W4Sc2Si5 (Ibam, No. 72)
functional: r2SCAN
plasma frequency: 2.46 eV
rms Fermi velocity: 2.89 ×10⁵ m/s
resistivity times mean free path: 25.8 ×10⁻¹⁶ Ω m²
lowest plasma frequency: 1.92 eV
highest plasma frequency: 3.07 eV
resistivity times mean free path along best axis: 17.8 ×10⁻¹⁶ Ω m²

AgCu3Ni4O12 (Im-3)
functional: r²SCAN+U
formation energy: -0.6 eV/atom

hexagonal lanthanum(III) oxide (P-3m1, No. 164), Al substitutional on La complexed with a La monovacancy (AlLa–VLa)
functional: HSE06
remark: the host may rearrange around Al_La–v_La(0); Al_La–v_La can rearrange into a lower defect; the host may rearrange around v_La(0)
binding energy (positive if they attract) (Al_La(0) + v_La(0) → Al_La–v_La(0)): 0.49 eV

ZnCN2 (I-42d), electrons
functional: r²SCAN with spin–orbit coupling
highest power factor over relaxation time (300 K): 3.7 ×10¹⁰ W/(m K² s)
highest power factor over relaxation time (600 K): 10 ×10¹⁰ W/(m K² s)
highest power factor over relaxation time (900 K): 18 ×10¹⁰ W/(m K² s)

SnK2Cl3F (Cc, No. 9)
functional: r2SCAN
density: 2.78 g/cm³
energy above competing phases: 30 meV/atom
cohesive energy: 3.42 eV/atom

GaCd2CuSe4 (Pmn2_1, No. 31)
functional: r2SCAN
volume: 25 Å³/atom

Y4Al2O9 (P21/c), interstitial Y
functional: HSE06
remark: further charges may be stable
transition level above valence band (+3/+2): 4.79 eV
transition level below conduction band (+3/+2): 1.24 eV
transition level above valence band (+2/+1): 4.93 eV
transition level below conduction band (+2/+1): 1.10 eV
transition level above valence band (+1/0): 5.21 eV
transition level below conduction band (+1/0): 0.83 eV

BiSbSeTe2 (P2/m, No. 10)
functional: optB88-vdW
bulk modulus: 30 GPa

YAl2Sr (Fm-3m, No. 225)
functional: HSE06
density of states within about 0.2 eV of the Fermi level: 0.442 states/eV per atom
mean Fermi velocity: 6.590 10⁵ m/s
shear modulus (Hill average): 31.05 GPa
Young's modulus (Hill average): 75.85 GPa
elastic constant C11: 63.02 GPa
elastic constant C12: 36.52 GPa

ordered Sr0.5Ca0.5S (R-3m, No. 166)
functional: HSE06
theoretical least direct gap: 4.11 eV
theoretical band gap with spin-orbit coupling: 3.38 eV
density: 3.15 g/cm³
energy above competing phases: 12 meV/atom

A15 trichromium silicide (110), outermost layer half a layer of Cr, subsurface Cr and Si
functional: r2SCAN
outer atoms move out from slab middle (Cr): 0.03 Å

Al2NiPtIr2 (P4mm, No. 99)
functional: PET-OMat-S (machine-learned potential)
lowest optical phonon at the zone centre (negative if imaginary): 74.05 cm⁻¹

Cu2SnSSe2 (Cmc21), (110) surface, 11.8 Å film
functional: PBEsol
surface energy: 0.4 J/m2

NiTeSe (012) (Pmn2_1, No. 31)
functional: r²SCAN+D4
surface energy: 0.5 J/m2

Pnnm CuSe2(010) on C2/m BiS2(110)
functional: r²SCAN+rVV10
remark: this method failed a lab check: work of separation
work of separation: 0.35 J/m²

LaMgCo (Cmcm)
functional: r2SCAN
volume: 24 Å³/atom

α-germanium monoselenide, at the r2SCAN+rVV10 geometry
functional: G0W0 from r²SCAN
theoretical band gap: 1.5 eV
measured: band gap = 1.08 eV (indirect)

Pm-3m LaAlO3(110) on P-3m1 Ag2BaS2(0001)
functional: r²SCAN+rVV10
work of separation: 0.740 J/m²
shortest distance across: 2.26 Å
interface dipole: -0.0807 eV

Cr2CAs (P6_3/mmc, No. 194)
functional: r²SCAN with spin–orbit coupling
orbital moments (spins along a, As): 0.001 μB

ordered CoPtGe0.5Si0.5 (P4mm, No. 99)
functional: r²SCAN with spin–orbit coupling
spin magnetisation: 0.26 T

Pt4SnGe (C2/c)
functional: r2SCAN
width of hyperbolic range: 0.00 eV
mean interband ε2 from 800 to 2500 nm: 36

Ba4P2O (Cmce), (010) surface, ending in Ba over P
functional: r²SCAN+rVV10
surface energy: 0.6 J/m2

Pt2MgCa2 (Immm, No. 71)
functional: PBEsol with spin–orbit coupling
highest phonon energy: 41 meV

Ir5W4Mg (P4/mmm, No. 123)
functional: r2SCAN
plasma frequency: 6.30 eV
rms Fermi velocity: 7.14 ×10⁵ m/s
resistivity times mean free path: 9.27 ×10⁻¹⁶ Ω m²
lowest plasma frequency: 4.80 eV
highest plasma frequency: 6.93 eV
resistivity times mean free path along best axis: 7.65 ×10⁻¹⁶ Ω m²

BaHfAs2 (P63/mmc)
functional: r²SCAN+rVV10
bulk modulus: 72 GPa

AgPtCa6 (Amm2, No. 38), ε_[010] = +2.25%, uniaxial
functional: PET-OMAD-S (machine-learned potential)
lowest optical phonon at the zone centre (negative if imaginary): 54.46 cm⁻¹

Li3In2 (R-3m)
functional: PBEsol+D3(BJ)
density of states within about 0.2 eV of the Fermi level: 0.211 states/eV per atom

Bi2Ca5Te2S6 (P-3m1, No. 164)
functional: r²SCAN+rVV10
volume: 26 Å³/atom

PdAu2F8 (P21/c), neutral F vacancy, site 4e at 0.46 0.73 0.18, F-rich
functional: r2SCAN
unrelaxed formation energy: 2.91 eV
change of net moment: 1 μB

Pt4Mo (I4/m, No. 87), ε_biax = -0.5% in the (001) plane
functional: r2SCAN
remark: without LO-TO splitting
highest zone-center phonon frequency: 173 cm-1

TiNbMnRh (P4mm)
functional: r2SCAN
field gradient Vzz (Ti): 0.97 ×10²¹ V/m²
field gradient's asymmetry (Ti): 0.00
quadrupole coupling size (Ti): 5.82 MHz
highest NQR line (Ti): 1.25 MHz
field gradient Vzz (Nb): -1.40 ×10²¹ V/m²
field gradient's asymmetry (Nb): 0.00

YAgAl (Imm2)
functional: HSE06
lowest optical phonon at the zone centre (negative if imaginary): 63.88 cm⁻¹